r2SCAN run on HfNbMn2 [P4/mmm] finished: cell volume V = 59.38 Å³, number of atoms in the cell = 4, volume per atom = 14.84 Å³
r2SCAN run on stannite Cu2CdGeSe4 finished: cell volume V (16 atoms) = 370.0 Å³, volume per atom = 23.12 Å³
r²SCAN+rVV10 run on Bi3IrI2 [C2/m] finished: cell volume V (24 atoms) = 776.9 Å³
r²SCAN+U run on Cs2Co2O5 [Cmcm] finished: cell volume V = 797.0 Å³, number of atoms in the cell = 36
SevenNet-0 (machine-learned potential) run on ZnCdH2O2F2 [Pm] finished: cell volume V (8 atoms) = 85.88 Å³
r²SCAN+U run on O'3-NaNiO2 finished: cell volume V = 78.64 Å³, number of atoms in the cell = 8
PBEsol run on CsCu2BiCl6 [R-3] finished: cell volume V (hexagonal axes, Z = 3) = 969.3 Å³
PBEsol run on Ru2B3 [P63/mmc] finished: cell volume V (Z = 2) = 92.35 Å³
EAM (force field) run on CuAl2-type Ta2Ni [I4/mcm] finished: cell volume V = 185.2 Å³, number of atoms in the cell = 12, volume per atom = 15.43 Å³
HSE06 run on Ga2TeSSe [Cc] finished: cell volume V = 587.5 Å³, number of formula units Z = 4, volume per atom = 29.37 Å³
r2SCAN run on Hf2Sn2C [P-3m1] finished: cell volume V (5 atoms) = 103.1 Å³, volume per atom = 20.63 Å³
PBE run on rock salt HfC finished: cell volume V (Z = 4) = 100.7 Å³, volume per atom = 12.58 Å³
r2SCAN run on Ta2Co3Si [R-3m] finished: cell volume V (hexagonal axes) = 225.5 Å³, number of formula units Z = 3, volume per atom = 12.53 Å³
r2SCAN run on KCu2H3S2O10 [C2/m] finished: cell volume V (36 atoms) = 380.2 Å³
r²SCAN+U run on Ba2NiPdO5 [P-1] finished: cell volume V (Z = 2) = 289.8 Å³
r2SCAN run on Y7Rh3 [P63mc] finished: cell volume V (20 atoms) = 520.4 Å³